compound, symmetry, system, functional, softest optical mode frequency at q = 0 (negative if unstable) [cm⁻¹]
Cd5NiO6, C2/m, -, r2SCAN meta-GGA, 96.92
cubic HfAuCuAl, "F-43m, no. 216", -, DFT (PBEsol), 105.5
AlP2, P6/mmm, -, PET-OMat-S (machine-learned potential), -200.4
BaInSiH, P3m1, -, PET-OMAD-S (machine-learned potential), 99.54
tetragonal Ti6Ga2C, "P4/mmm, no. 123", -, PET-MAD-S 1.6 (machine-learned potential), 125.2
rhombohedral SrRuCdH6, "R3m, no. 160", -, r2SCAN meta-GGA, 95.61
ZnAl3, P-6m2, -, DFT-LDA, 43.62
monoclinic Ag2In, "Cm, no. 8", -, PET-OMat-S (machine-learned potential), 52.50
cubic trimanganese silicide, "Fm-3m, no. 225", -2.4% axial strain in the [001] direction, PET-OMat-S (machine-learned potential), 226.4
rhombohedral SnHgS2, "R3m, no. 160", -, DFT (PBEsol), 22.07
cubic MnFeGa2, "Fm-3m, no. 225", -, DFT (PBEsol), 187.4
Na2InAsIBr5, P1, -, DFT (PBEsol), 34.15